Computed values

We ran rev-vdW-DF2 on ordered Sn₀.₅Ge₀.₅Te (#129) and found that its unit cell volume is 238.8 Å³ and its number of atoms in the cell is 8.

When C14 TiMn₂ is calculated with vdW-DF3-opt2, the conventional cell volume (12 atoms) is 148.0 Å³.

We ran MACE-MPA-0 (machine-learned potential) on Al₃B₃N₃Sb₂P (#157) and found that its unit cell volume is 165.7 Å³ and its number of formula units Z is 1.

When Cr₂SeBr₃ (#9) is calculated with r²SCAN+rVV10, the unit cell volume (Z = 4) is 590.6 Å³.

We ran DFT-PBEsol on Ca₂Pd₂In (#15) and found that its unit cell volume (Z = 4) is 446.7 Å³.

We ran DFT (r2SCAN) on Sc₄SiS₄ (#9) and found that its volume of the conventional unit cell is 705.0 Å³, its number of atoms in the cell is 36 and its volume per atom is 19.58 Å³.

When CsInF₃ (#148) is calculated with N12, the unit cell volume (hexagonal axes) is 620.4 Å³ and the number of formula units Z is 6.

We ran DFT (r2SCAN) on Ba₂PdO₃ (#71) and found that its unit cell volume is 210.1 Å³, its number of formula units Z is 2 and its volume per atom is 17.50 Å³.

When chalcopyrite lithium selenoindate is calculated with RPBE, the unit cell volume (Z = 4) is 451.9 Å³.

When LaRh (#63) is calculated with PET-OMat (a learned potential that was trained on PBE), at its own relaxed structure and not DFT's, the unit cell volume (8 atoms) is 191.4 Å³ and the volume per atom is 23.92 Å³.

When MgInGaS4 (I-4) is calculated with DFT (r2SCAN), the volume of the conventional unit cell (Z = 2) is 330.5 Å³ and the volume per atom is 23.61 Å³.

When Rb2KTlI4 (P2/m) is calculated with MACE-MPA-0 (machine-learned potential), the volume of the conventional unit cell is 389.7 Å³ and the number of formula units Z is 1.

When Y₂CoAl₃ (#8) is calculated with r²SCAN+rVV10, the volume of the unit cell (12 atoms) is 235.3 Å³.

We ran SevenNet-0 (machine-learned potential) on Ir₂AgCu₄ (#160) and found that its volume of the unit cell (hexagonal axes, Z = 3) is 288.5 Å³ and its volume per atom is 13.74 Å³.

We ran PET-OMat-S+D3(BJ) (machine-learned potential) on zinc-blende gallium mononitride (#216) and found that its unit-cell volume is 92.11 Å³ and its number of formula units Z is 4.

We ran DFT-PBE on MnCdPI (#156) and found that its cell volume V (4 atoms) is 94.94 Å³.